{"compound": "Ru₇Yb₄Sb₆", "space_group": "Im-3m, cubic", "method": "DFT (r2SCAN)", "states at the Fermi level per eV per atom of its element (Yb 5d)": 0.22, "states at the Fermi level per eV per atom of its element (Yb 4f)": 1.72, "states at the Fermi level per eV per atom of its element (Ru 4d)": 0.75, "states at the Fermi level per eV per atom of its element (Sb 5s)": 0.005, "states at the Fermi level per eV per atom of its element (Sb 5p)": 0.21}
{"compound": "GaZnCa", "space_group": "C2/m, monoclinic", "method": "DFT (r2SCAN)", "absorption of a small sphere in water (400 to 700 nm) [μm²/μm³]": 16, "absorption of a small sphere in water (700 to 1350 nm) [μm²/μm³]": 5.1}
{"compound": "ordered TiPtSn₀.₇₅Si₀.₂₅", "space_group": "Amm2, orthorhombic", "method": "PET-OMAD-S (machine-learned potential)", "lowest optical phonon at the zone centre (negative if imaginary) [cm⁻¹]": 73.04, "mean lattice thermal conductivity at 300 K [W/(m K)]": 10.73, "mean lattice thermal conductivity at 300 K with a single isotope of each element [W/(m K)]": 10.87}
{"compound": "Ru₂OBr₂Cl₄", "space_group": "Cm, monoclinic", "method": "hybrid DFT (HSE06)", "theoretical least direct gap [eV]": 1.26}
{"compound": "Sb₂S₂Te", "space_group": "R3m, rhombohedral", "method": "rev-vdW-DF2", "bulk modulus [GPa]": 38}
{"compound": "TbBi", "space_group": "Fm-3m", "method": "hybrid DFT (HSE06)", "undoped carriers of each sign (300 K) [per cm³]": 4.2e+20, "undoped carriers of each sign (600 K) [per cm³]": 4.3e+20, "undoped carriers of each sign (900 K) [per cm³]": 4.5e+20}
{"compound": "ordered Na₀.₅Li₁.₅BF₅", "space_group": "C2/m, monoclinic", "system": "biaxial ε_∥ = +0.5%, (001) plane", "method": "hybrid DFT (HSE06)", "lowest optical phonon at the zone centre (negative if imaginary) [cm⁻¹]": -87.88}
{"compound": "diamond-cubic Ge", "system": "Si–Si complex (SiGe–SiGe)", "method": "hybrid DFT (HSE06)", "remark": "shallow levels aren't counted", "only stable charge [e]": 0}
{"compound": "RuCa₂LiO₆", "space_group": "P2₁/c, monoclinic", "method": "DFT (r2SCAN)", "resistivity times mean free path along worst axis [×10⁻¹⁶ Ω m²]": 52.2, "spin polarisation of current [%]": 100}
{"compound": "Sr2Sc2Sn2O", "space_group": "I4/mmm", "method": "DFT (r2SCAN)", "states at Fermi level with spin-orbit coupling [per eV per atom]": 0.05}
{"compound": "GaInPdSr", "space_group": "R3m, rhombohedral", "method": "DFT (r2SCAN)", "daylight through a 10 nm film [%]": 46, "width of hyperbolic range [eV]": 0.00, "mean interband ε2 from 800 to 2500 nm": 20}
{"compound": "PdLuAs", "space_group": "P-62m, hexagonal", "method": "DFT (r2SCAN)", "formation energy [eV per atom]": -1.23}
{"compound": "NbScS₄", "space_group": "C2/m, monoclinic", "system": "electrons as charge carriers", "method": "HSE06 + SOC", "Seebeck coefficient at 600 K (doping 1e+18 per cm³) [μV/K]": -128, "Seebeck coefficient at 600 K (doping 1e+19 per cm³) [μV/K]": -316, "Seebeck coefficient at 600 K (doping 1e+20 per cm³) [μV/K]": -197, "Seebeck coefficient at 600 K (doping 1e+21 per cm³) [μV/K]": -67}
{"compound": "K3NbO4", "space_group": "Imm2", "method": "DFT (r2SCAN)", "lowest optical phonon at the zone centre (negative if imaginary) [cm⁻¹]": -99.54, "mean electronic relative permittivity": 2.422, "long-wavelength refractive index (mean over directions)": 1.556}
{"compound": "HfTiN2", "space_group": "R-3m", "method": "DFT (r2SCAN)", "formation energy [eV per atom]": -1.89}
{"compound": "C₁₀H₁₀Ru", "space_group": "Pnma, orthorhombic", "method": "rVV10", "mean electron effective mass [electron masses]": 1.30}